First-principles data

According to r2SCAN meta-GGA, CsKAgF$_{5}$ [#25] (2 + 2 superlattice) has a mean distance from K to its 10 nearest neighbours of 2.980 Å.